DFT results

Compound, Space group, System, Method, Result
La2ScAlO6, P2_1/c, Mg_Al center, r²SCAN with HSE06 band edges, transition level above valence band (+1/0) 0.41 eV; transition level below conduction band (+1/0) 5.50 eV; transition level above valence band (0/-1) 0.49 eV; transition level below conduction band (0/-1) 5.42 eV
(1 1 0)-oriented ZnAl surface, P4/mmm, 9.9 Å thick, PBEsol, density of states within about 0.2 eV of the Fermi level 0.378 states/eV per atom
NaSr3Be3(BO3)3F4, R3m, free holes, HSE06 + spin-orbit coupling, Seebeck coefficient at 600 K (doping 1e+18 per cm³) 709 μV/K; Seebeck coefficient at 600 K (doping 1e+19 per cm³) 511 μV/K; Seebeck coefficient at 600 K (doping 1e+20 per cm³) 314 μV/K; Seebeck coefficient at 600 K (doping 1e+21 per cm³) 121 μV/K
LiBC, P6_3/mmc, temp. 600 K, r2SCAN, median speed (heat carriers along the worst direction) 5.2 km/s; median lifetime (heat carriers along the worst direction) 3.5 ps
CsMgNpF6, Imma, -, r2SCAN, "sizes of spin moments (with spin-orbit coupling, Np) 3.35 μB"
YVB4, P6/mmm, -, r2SCAN, field gradient Vzz (Y) -2.43 ×10²¹ V/m²; field gradient's asymmetry (Y) 0.00; field gradient Vzz (V) -0.96 ×10²¹ V/m²; field gradient's asymmetry (V) 0.00; quadrupole coupling size (V) 1.21 MHz; highest NQR line (V) 0.259 MHz
(1 0 0)-oriented Pt7Zn12 surface, Pbam, "top layer half a plane of Zn, then Zn, Zn, 3 Zn, 2 Pt, 3 Pt, 2 Pt, 3 Zn, Zn, Zn and 2 Zn", r2SCAN, work function 4.34 eV
YSiBO5, P3_1, temp. 300 K, r2SCAN, frequency below which heat is carried in 100 nm grains (50%) 91 cm-1; frequency below which heat is carried in 100 nm grains (90%) 448 cm-1
Fe6NiRh, Cmmm, -, r2SCAN, permittivity at 633 nm (ε1) -3.4; permittivity at 633 nm (ε2) 21
Rb3Ag2PuCl9, C2/m, -, r²SCAN+U, nearest neighbours (Ag–Cl) 2.56 Å; nearest neighbours (Pu–Cl) 2.64 Å; nearest neighbours (Rb–Cl) 3.34 Å
PdBi3, Pnma, -, r²SCAN+rVV10, bulk modulus 44 GPa
AgAuIn2O4, P-6m2, -, HSE06, calculated least direct gap 2.20 eV; calculated band gap with spin-orbit coupling 0.59 eV; calculated least direct gap with spin-orbit coupling 1.94 eV